First-principles data

Pt<sub>3</sub>Sb (Pm-3m) by r²SCAN → unit cell volume 66.76 Å³, number of atoms in the cell 4